DFT results

PBEsol+U run on tetragonal ErIrSi3 (space group I4mm) (remark: other calculations of this phase find no net moment) finished: total magnetic moment = 2.36 μB per formula unit
DFT (PBEsol) run on tetragonal RbK2OsO4 (space group I-4m2) (remark: other calculations of this phase find no net moment) finished: total magnetic moment = 1.00 μB per formula unit
DFT (LDA) run on cubic MnFe2In (space group Fm-3m) (remark: not the ground state) finished: total magnetic moment = 2.09 μB per formula unit
DFT (PBE) run on rhombohedral NbS2 (space group R3m) finished: total magnetic moment = 0.00 μB per formula unit
HISS run on FeGa2Te4 (space group P-42m) (remark: not the ground state) finished: total magnetic moment = 4.00 μB per formula unit
DFT (PBE) run on α′-CoFe finished: total magnetic moment = 4.46 μB per formula unit
DFT (r2SCAN) run on tetragonal BePtS2 (space group P42/mmc) finished: total magnetic moment = 0.00 μB per formula unit
DFT (PBEsol) run on tetragonal Cs2FeBrF6 (space group I4/mmm) (remark: another spin order may be lower) finished: total magnetic moment = 5.0 μB per formula unit
DFT (PBEsol) run on cubic Ti6AlSb (space group Pm-3) finished: total magnetic moment = 0.00 μB per formula unit
DFT (PBEsol) run on orthorhombic TaCoP (space group Pnma) finished: total magnetic moment = 0.00 μB per formula unit
r2SCAN+D4 run on trigonal GeSiTe3 (space group P-31m) finished: total magnetic moment = 0.00 μB per formula unit
DFT (r2SCAN) run on rhombohedral Rb2Al2As2O7 (space group R-3m) finished: total magnetic moment = 0.00 μB per formula unit
r2SCAN+rVV10 run on triclinic C11H12CuMoN2O9P2 (space group P-1) finished: total magnetic moment = 1.00 μB per formula unit
B3LYP run on monoclinic Pb8Ti15GeO48 (space group Cm) finished: total magnetic moment = 0.00 μB per formula unit
r2SCAN+rVV10 run on tetragonal Hg2SnSe4 (space group I-42m) finished: total magnetic moment = 0.00 μB per formula unit
DFT (PBE) run on cubic CsMo2O6 (space group Fd-3m) (remark: another spin order may be lower) finished: total magnetic moment = 0.96 μB per formula unit
DFT (PBEsol) run on cubic MnPtNiIn (space group F-43m) finished: total magnetic moment = 4.20 μB per formula unit
DFT (PBEsol) run on cubic LiNi2Be (space group Fm-3m) finished: total magnetic moment = 0.00 μB per formula unit
DFT (r2SCAN) run on tetragonal Ta4MnFe (space group P4/mmm) finished: total magnetic moment = 0.75 μB per formula unit
r2SCAN+rVV10 run on Ni3InP5 (space group P212121) finished: total magnetic moment = 0.00 μB per formula unit
DFT (r2SCAN) run on trigonal Fe2Ni (space group P-3m1) finished: total magnetic moment = 6.40 μB per formula unit
r2SCAN+rVV10 run on orthorhombic NaBe2As2 (space group Pnma) finished: total magnetic moment = 0.00 μB per formula unit
r2SCAN+U run on rhombohedral Ni3CoFeRuO8 (space group R3m) finished: total magnetic moment = 0.00 μB per formula unit
DFT (r2SCAN) run on CsOsO4 (space group I41/a) finished: total magnetic moment = 0.00 μB per formula unit
hybrid DFT (HSE06) run on BiFeO3 (space group Pna21) finished: total magnetic moment = 0.00 μB per formula unit
r2SCAN+rVV10 run on monoclinic Ag2CdSiTeSe3 (space group Cm) finished: total magnetic moment = 0.00 μB per formula unit
r2SCAN+rVV10 run on LaYC (space group Pmmn) finished: total magnetic moment = 0.15 μB per formula unit
DFT (PBEsol) run on tetrataenite (FeNi) finished: total magnetic moment = 3.26 μB per formula unit
DFT (r2SCAN) run on cubic MnTiF6 (space group Fm-3m) (remark: other calculations of this phase find no net moment) finished: total magnetic moment = 5.00 μB per formula unit
r2SCAN+U run on orthorhombic ZnAlMoO4 (space group Cmcm) finished: total magnetic moment = 0.00 μB per formula unit
DFT (r2SCAN) run on rhombohedral Ti6Hg7N3 (space group R-3m) finished: total magnetic moment = 0.00 μB per formula unit
hybrid DFT (HSE06) run on rhombohedral SrCdSn2O6 (space group R-3) finished: total magnetic moment = 0.00 μB per formula unit